orthorhombic Pt-Pd compound PtPd2 (space group Cmcm), on the lattice of PtNi2 by DFT (PBEsol) → lowest optical phonon at the zone centre (negative if imaginary) 166.7 cm⁻¹
rhombohedral In3Ga4P6As (space group R3m) by DFT (LDA) → mean electron effective mass 0.06 electron masses
rhombohedral potassium sodium lanthanum oxide (K3NaLa4O8) (space group R-3m) by DFT (r2SCAN) → net magnetic moment 0.00 μB per atom
tetragonal Li-Pd-Pt-Ga compound LiPdPtGa (space group I-4m2) by DFT (r2SCAN) → absorption of a small sphere in water (400 to 700 nm) 22 μm²/μm³, absorption of a small sphere in water (700 to 1350 nm) 4.3 μm²/μm³
orthorhombic Sr-Ag-Zn-Sn compound SrAg2ZnSn (space group Imm2) by DFT (r2SCAN) (remark: metallic, and in good metals electrons carry most of the heat) → bulk over shear modulus 3.13, longitudinal sound speed 3.48 km/s, transverse sound speed 1.65 km/s, mean sound speed 1.85 km/s, Debye temperature 193 K, minimum lattice thermal conductivity 0.46 W/(m K)
hexagonal Ti4GeN3 (space group P6_3/mmc) by DFT (r2SCAN) → bulk modulus 225 GPa
MoO3 (space group Pna21), (110) surface, ending in 2 O over Mo2O3, from the bulk band edges by hybrid DFT (HSE06) → surface ionization energy 8.80 eV [experiment: MoO3 (Pnma): surface ionisation energy = 9.5 eV]
P(010)/Si(110), fit 3 by r2SCAN+rVV10 → work of separation 0.845 J/m², shortest distance across 2.32 Å, interface dipole 0.419 eV
cubic strontium rhodium arsenide (Sr3Rh4As4) (space group I-43m) by DFT (r2SCAN) → field gradient Vzz (Sr) -14.2 ×10²¹ V/m², field gradient's asymmetry (Sr) 0.00, quadrupole coupling size (Sr) 105 MHz, highest NQR line (Sr) 17.5 MHz, field gradient Vzz (Rh) 1.23 ×10²¹ V/m², field gradient's asymmetry (Rh) 0.00
tetragonal ordered Pd3In0.75Ga0.25 (space group P4/mmm) by DFT (r2SCAN) → interband ε2 (3 eV) 11, interband ε2 (5 eV) 5.4
monoclinic magnesium zinc telluride (Mg2ZnTe3) (space group Cc), (33-1) slab, top layer Mg2ZnTe3, then Mg2ZnTe3, from the bulk band edges by hybrid DFT (HSE06) → surface electron affinity 3.17 eV
rhombohedral Pb4CdSTe4 (space group R3m) by HSE12s+SOC → mean electron effective mass 0.08 electron masses
shandite-type Co3InSnS2 by DFT (r2SCAN) (remark: without LO-TO splitting) → highest zone-center phonon frequency 424 cm⁻¹
tetragonal Nb-Ni-Al compound NbNi2Al3 (space group P4/mmm), v_Nb[0], 24-atom cell by DFT (r2SCAN) → mean outward shift of the defect site's first shell of neighbours -0.041 Å, largest shift of a host atom 0.065 Å
monoclinic beryllium arsenide (BeAs2) (space group C2/c), S_As, site 8f at 0.17 0.06 0.93 by r2SCAN with HSE06 band edges → emission width at 300 K (electron capture at charge +1) 0.22 eV
Ag3SnP7 (space group P21/m) by DFT (r2SCAN) → field gradient Vzz (Sn) -12.6 ×10²¹ V/m², field gradient's asymmetry (Sn) 0.46
Y3FePd12 (space group P4/mmm) by DFT (r2SCAN) → mean Bader charge (Y) 1.73 e, mean Bader charge (Fe) 0.85 e, mean Bader charge (Pd) -0.50 e
cubic francium osmium bromide (Fr2OsBr6) (space group Fm-3m), 189Os Mössbauer resonance by r2SCAN+rVV10 → isomer shift against a source of ¹⁸⁹Ir (Os) 1.05 mm/s
monoclinic dibismuth tritelluride (Bi2Te3) (space group C2/m), Bi_i, in the growth that favours it most by r2SCAN+rVV10 with HSE06 band edges (remark: further charges may be stable; From another starting structure this defect rearranged the whole cell, so a lower form exists, its energies are upper limits, and its levels may be wrong) → formation energy with Fermi level at valence band top (charge +3) -0.20 eV, formation energy with Fermi level at valence band top (charge +1) 0.68 eV, formation energy with Fermi level at valence band top (charge 0) 1.22 eV
orthorhombic calcium ruthenium trioxide (CaRuO3) (space group Pnma), dilute limit of Al doping by DFT (r2SCAN) (remark: it replaces Ru) → heat of solution at saturation -0.14 eV, change of volume -5.3 Å³ per solute atom
rhombohedral Ca-Pd-Zn compound Ca2PdZn16 (space group R3m) by DFT (r2SCAN) → reflectance (450 nm) 67 %, reflectance (550 nm) 66 %, reflectance (633 nm) 69 %, reflectance (650 nm) 70 %
triclinic Cu-Ag compound Cu27Ag13 (space group P1), (001) slab by DFT (r2SCAN) → surface energy 1.30 J/m²
trigonal yttrium gallium iodide (YGaI) (space group P-3m1), n-type conduction by HSE06+SOC → highest power factor over relaxation time (300 K) 8.7 ×10¹⁰ W/(m K² s), highest power factor over relaxation time (600 K) 21 ×10¹⁰ W/(m K² s), highest power factor over relaxation time (900 K) 33 ×10¹⁰ W/(m K² s)
orthorhombic iron cobaltite (Co2FeO4) (space group Imma) by r2SCAN+U (remark: without LO-TO splitting) → highest zone-center phonon frequency 682 cm⁻¹